r2SCAN + spin-orbit coupling gives electrons in CdZnGe2P4 (space group I-4) a maximum power factor divided by relaxation time at 300 K with a Seebeck coefficient magnitude of at least 100 μV/K of 5.6 ×10¹⁰ W/(m K² s) and a maximum power factor divided by relaxation time at 600 K with a Seebeck coefficient magnitude of at least 100 μV/K of 49 ×10¹⁰ W/(m K² s).
HSE06 + spin-orbit coupling predicts that holes in CdAlBiTe (space group R3m, rhombohedral) has a peak τ-scaled power factor σS²/τ at 300 K of 2.8 ×10¹⁰ W/(m K² s), a peak τ-scaled power factor σS²/τ at 600 K of 9.2 ×10¹⁰ W/(m K² s) and a peak τ-scaled power factor σS²/τ at 900 K of 17 ×10¹⁰ W/(m K² s).
HSE06 + spin-orbit coupling predicts that electrons in TlF3 (space group Pnma, orthorhombic) has a peak τ-scaled power factor σS²/τ at 300 K of 2.4 ×10¹⁰ W/(m K² s), a peak τ-scaled power factor σS²/τ at 600 K of 6.6 ×10¹⁰ W/(m K² s) and a peak τ-scaled power factor σS²/τ at 900 K of 12 ×10¹⁰ W/(m K² s).
r2SCAN + spin-orbit coupling predicts that holes in Ag2HgSnTe2S2 (space group C2, monoclinic) (remark: The undoped crystal's own electrons and holes change the coefficient by 10 μV/K or more up to 10¹⁸ per cm³ at 300 K, up to 10¹⁹ at 600 K and up to 10²⁰ at 900 K, and the second set's often at heavier doping and lower temperature too. Those values, of which some even have their sign reversed, hang on the gap, and on giving electrons and holes the same relaxation time. r2SCAN usually makes a gap too narrow. HSE06 gives these bands a gap of 0.58 eV) has a peak τ-scaled power factor σS²/τ at 300 K of 14 ×10¹⁰ W/(m K² s), a peak τ-scaled power factor σS²/τ at 600 K of 36 ×10¹⁰ W/(m K² s) and a peak τ-scaled power factor σS²/τ at 900 K of 53 ×10¹⁰ W/(m K² s).